Calculated properties

trigonal YAlTeO6 (#163), tellurium-on-aluminum antisite defect (Te_Al) by r2SCAN with HSE06 band edges (remark: further charges may be stable) → zero-phonon line for hole capture in charge state +2 2.92 eV, reorganisation energy λ for hole capture by a centre of charge +2 1.65 eV, average vibrational quantum for hole capture by a center of charge +2 71 meV, lower bound to the Huang-Rhys S factor for hole capture at a centre in charge state +2 23.3, classical barrier ΔEb for non-radiative hole capture in the +2 charge state 0.24 eV, PL peak position for radiative hole capture by the +2 charge state 1.27 eV
bixbyite Sc2O3, ruthenium interstitial defect (Ru_i) by DD-RSH-CAM (remark: further charges may be stable) → zero-phonon line for hole capture in charge state +1 4.84 eV, reorganisation energy λ for hole capture by a centre of charge +1 1.49 eV, average vibrational quantum for hole capture by a center of charge +1 68 meV, lower bound to the Huang-Rhys S factor for hole capture at a centre in charge state +1 21.9, classical barrier ΔEb for non-radiative hole capture in the +1 charge state 1.89 eV, PL peak position for radiative hole capture by the +1 charge state 3.35 eV